Simulation summary

Task: estimate the r²SCAN with HSE06 band edges result for Ce on Y's site in YPS4 [I41/acd] (site 8b at 0 0.25 0.12).
Answer: zero-phonon line energy E_ZPL for capture of an electron by the defect with charge +1 2.28 eV, reorganization energy for electron capture by the q = +1 defect 0.29 eV, mean phonon energy ħω for electron capture at q = +1 56 meV, lower bound to the Huang-Rhys S factor for electron capture at a centre in charge state +1 5.2, classical electron capture barrier for charge state +1 3.33 eV and vertical emission energy for radiative electron capture by the +1 state 1.98 eV

Q: What does r²SCAN give for scandium chromium sulfide (Sc₂CrS₄) [I4₁/amd]?
A: The ρ is 3.11 g/cm^3, the signed distance to the hull of all other phases (positive above) is 71 meV per atom and the cohesive energy (E_coh) is 5.09 eV/atom.

Q: What does r²SCAN give for intermetallic BaNi₂Rh [R3m]?
A: The Ba-site V_zz is -15.9 ×10²¹ V/m², the asymmetry parameter η of the Ba EFG tensor is 0.00, the Ba quadrupolar coupling constant C_Q (absolute value) is 90.9 MHz, the highest Ba NQR frequency is 45.5 MHz, the Rh-site V_zz is 5.87 ×10²¹ V/m² and the asymmetry parameter η of the Rh EFG tensor is 0.00.

Task: estimate the r²SCAN result for LiMgAl₃H₁₂ (lithium magnesium alanate) [P2₁/c].
Answer: effective LO phonon energy ħω_LO 93 meV

Q: What does r²SCAN give for intermetallic Zr₄MnNi [I422]?
A: The Mn quadrupolar coupling constant C_Q (absolute value) is 17.7 MHz, the highest Mn NQR frequency is 4.80 MHz, the Ni-site V_zz is 0.82 ×10²¹ V/m², the asymmetry parameter η of the Ni EFG tensor is 0.75, the Ni quadrupolar coupling constant C_Q (absolute value) is 3.21 MHz and the highest Ni NQR frequency is 1.75 MHz.

Q: What does WC give for Nb2VW [P4/mmm]?
A: The density of states within about 0.2 eV of the Fermi energy is 1.209 states/eV per atom and the average electron speed at the Fermi level is 4.751 10⁵ m/s.

Task: estimate the r²SCAN result for Y3ZrN4 [Cmmm].
Answer: ρ(300 K) 17.0 μΩ-cm

Task: estimate the r²SCAN result for Sc4GaAlN2 [P-6m2].
Answer: bare conduction-electron plasma energy E_p 4.16 eV, lowest of the three principal unscreened plasma energies 1.93 eV, first (lowest) plasmon energy 13.51 eV, α_s (opaque sample) 48 %, visible light transmittance of a 10 nm film 31 % and energy width ΔE of the hyperbolic window 0.00 eV

Q: What does r²SCAN give for intermetallic ScRh₅In₄ [P4/mmm]?
A: The mean atomic volume is 16.4 Å³/atom.

Q: What does r²SCAN give for half-Heusler hafnium nickel stannide (remark: signs depend on the cell's orientation)?
A: The piezoelectric constant d14 is -0.8 pC/N.

Q: What does r²SCAN+rVV10 give for lithium chloride (LiCl₃) [P2₁/m]?
A: The electron effective mass m* (in-plane) is 3.2 m0, the conduction-band density-of-states effective mass is 6.7 m0, the conduction band effective density of states N_c at 300 K is 4.3e+20 per cm³, the spacing of the two lowest CBs is 0.80 eV, the m_h* is 2.9 m0 and the hole eff. mass (in-plane) is 2.1 m0.

Task: estimate the r²SCAN result for bismuth gallium oxide (BiGaO₃) [Pmc2₁].
Answer: static dielectric constant κ 49.6